r²SCAN with HSE06 band edges run on antifluorite beryllium carbide, beryllium vacancy, under the most favorable growth conditions for the defect finished: formation energy in the 0 charge state with the Fermi level at the valence band maximum = 2.47 eV, formation energy in the -1 charge state with the Fermi level at the valence band maximum = 2.52 eV, formation energy in the -2 charge state with the Fermi level at the valence band maximum = 2.71 eV
r²SCAN, harmonic run on Ga2Y [P6/mmm] finished: r2SCAN wavenumber of the lowest Γ-point optical phonon (negative when imaginary) = 44 1/cm, max. phonon frequency at q = 0 (r2SCAN, without NAC) = 275 1/cm, lowest r2SCAN vibrational frequency among modes that double the unit cell (negative for an imaginary mode) = 53 1/cm, largest-magnitude imaginary frequency in the r2SCAN phonon spectrum (shown as negative, 0 if none) = 0 1/cm, highest frequency in the r²SCAN phonon dispersion = 282 1/cm, mean phonon wavenumber at the r²SCAN level = 148 1/cm
r2SCAN run on Mn2P3 [C2/m] finished: G = 99.8 GPa, modulus of elasticity = 208 GPa, Poisson's ratio (μ) = 0.04, density ρ = 4.97 g/cm^3, bulk modulus −V(∂P/∂V) = 74.0 GPa, universal anisotropy index A^U = 0.57
r²SCAN+rVV10 shifted to the HSE06 gap run on Ba3Ge4P6 [P2_1/m] finished: refractive index at 589 nm normal to the ab plane = 3.62, refractive index na at 589 nm = 3.65, refractive index along the b axis at 589 nm = 3.69
MACE-MPA-0 (machine-learned potential) run on ZnCuY2 [P4/mmm] (remark: without LO-TO splitting) finished: highest optical phonon frequency at Γ = 136 1/cm
PBEsol on HSE06 bands+SOC run on Föppl-structure lithium peroxide, valence-band holes (remark: At their thermal speed the carriers would travel less than 0.5 nm between collisions, so transport in bands, which the calculation assumes, doesn't hold) finished: 300 K effective mass for conductivity in the a direction = 4.6 m_e, transport effective mass in the c direction at 300 K = 2.9 m_e
r2SCAN run on PbO2 [Pnma], +1.5% biaxial strain in the (010) plane finished: E_strain = 2.997 meV per atom, mean biaxial stress (tension positive) = 2.632 GPa
r2SCAN run on AlCoV [Cmcm] finished: stiffness matrix element C11 = 276 GPa, stiffness matrix element C12 = 109 GPa, stiffness matrix element C13 = 109 GPa, stiffness matrix element C22 = 368 GPa, stiffness matrix element C23 = 77.0 GPa, stiffness matrix element C33 = 346 GPa
PBEsol run on Cu2HgFrS2 [C2/m] finished: E_f = -0.4 eV per atom
r²SCAN+rVV10 run on KRbCs2I4 [P2/m] finished: shortest K–I distance = 3.57 angstrom, shortest Rb–I distance = 3.63 angstrom, shortest Cs–I distance = 3.78 angstrom
PBEsol run on AlInSc4N6 [Amm2] finished: computed minimum direct band gap = 0.690 eV
r2SCAN run on InRhCu2 [P4/mmm] finished: bulk modulus = 159 GPa
r2SCAN run on double perovskite NbScBa2O6 [Fm-3m], absolute temperature 300 K finished: lattice thermal conductivity κL = 7.0 W m-1 K-1, isotopically pure lattice thermal conductivity = 7.0 W m-1 K-1, lattice thermal conductivity including grain-boundary scattering (100 nm grains) = 5.0 W m-1 K-1, phononic thermal diffusivity = 2.9 mm²/s, isochoric volumetric heat capacity = 2.43 MJ/(m³ K), heat-capacity-weighted anharmonic phonon linewidth as a percentage of frequency = 2.2
r2SCAN run on Zn9Ti2Sc [R-3m] finished: E_f = -0.3 eV per atom
HSE06 run on Hf2N2S [Immm], interstitial Hf (remark: further charges may be stable) finished: E(4+/3+) - E_VBM = 0.96 eV, E_CBM - E(4+/3+) = 2.24 eV, E(3+/2+) - E_VBM = 1.32 eV, E_CBM - E(3+/2+) = 1.88 eV, E(2+/+) - E_VBM = 2.31 eV, E_CBM - E(2+/+) = 0.90 eV
r²SCAN+rVV10 run on GaHg2AgSe4 [I-42m] finished: 4d orbital population per Ag atom (occupied states) = 9.8, silver 4d band centre (filled states only, Fermi level at zero) = -3.23 eV, 5d orbital population per Hg atom (occupied states) = 10, mercury 5d band centre (filled states only, Fermi level at zero) = -6.74 eV, 4s orbital population per Ga atom (occupied states) = 1.0, gallium 4s band centre (filled states only, Fermi level at zero) = -7.79 eV
r²SCAN+rVV10 run on ScRbGeBr6 [P312] finished: E_hull = 34 meV per atom, cohesive energy Ec = 3.50 eV per atom, density ρ = 3.59 g/cm^3
r²SCAN+D3(BJ) run on SnTiSe4 [P2/c], 2D slab, N = 2 layers finished: cleavage energy Ecl = 0.4 J/m^2
r2SCAN run on monoclinic lanthanum disulfide, absolute temperature 600 K finished: median mean free path of heat-carrying phonons = 8.9 nm, median vg (heat carriers) = 2.5 km/s, median phonon lifetime (heat-carrying modes) = 3.4 ps
r²SCAN+rVV10 run on Tl3AmS3 [P21/m] finished: cell volume per atom = 29 Å^3/atom
MACE-MPA-0 (machine-learned potential) run on Pd4Mn2SiGe [C2/m], 2/2 superlattice finished: cell volume per atom = 15 Å^3/atom
PET-MAD-S 1.6 (machine-learned potential) run on AuAlSnSe4 [I-4] (remark: without LO-TO splitting) finished: highest optical phonon frequency at Γ = 358 1/cm
dielectric-dependent PBE0 run on a-Y0.8Ga0.2O1.5/GaN interface (remark: a learned potential made the glass) finished: computed Eg,ins = 5.535 eV
PBEsol run on IrLaCa4 [I4/m] finished: cell volume per atom = 36 Å^3/atom
r2SCAN run on ordered Sc0.75Ga0.25N [Cmmm] finished: density ρ = 4.913 g/cm^3, average nearest-neighbor distance = 2.198 angstrom, lattice constant a = 6.233 angstrom, lattice constant b = 8.995 angstrom, lattice constant c = 3.142 angstrom, ⟨d⟩ from the Ga site to its 6 NNs = 2.207 angstrom
r²SCAN+rVV10 run on SnCeCsS4 [P2_1/m] finished: E_hull = 20 meV per atom, cohesive energy Ec = 4.45 eV per atom, density ρ = 4.10 g/cm^3, ΔHf (incl. SOC) = -1.460 eV per atom
r2SCAN run on GaCoMnTa [F-43m] finished: one-dimensional r.m.s. amplitude of vibration of tantalum atoms at 0 K = 0.026 angstrom, one-dimensional r.m.s. amplitude of vibration of manganese atoms at 0 K = 0.035 angstrom, one-dimensional r.m.s. amplitude of vibration of cobalt atoms at 0 K = 0.036 angstrom, one-dimensional r.m.s. amplitude of vibration of gallium atoms at 0 K = 0.036 angstrom
r2SCAN run on Sm2OSeF2 [P63/m], at 600 K finished: phononic part of the thermal conductivity for heat flow along the crystallographic a axis = 1.2 W m-1 K-1, κL,b = 1.2 W m-1 K-1, lattice part of the thermal conductivity along c = 3.2 W m-1 K-1
r2SCAN run on silver niobate [Cmcm] finished: electron mass parallel to the b-axis = 0.32 m_e, effective electron mass in the c direction = 0.33 m_e, electron effective mass along the a axis = 2.6 m_e
r2SCAN run on SrGa2 [Imma] finished: R at λ = 450 nm = 62 %, R at λ = 550 nm = 58 %, R at λ = 633 nm = 54 %, R at λ = 650 nm = 54 %
r2SCAN run on ZnB2H8 [I4_122] finished: magnitude of CQ(B) = 0.945 MHz, highest-frequency B NQR line = 0.486 MHz
r2SCAN run on SnBiSr2O6 [P2_1/c] finished: cell volume per atom = 14 Å^3/atom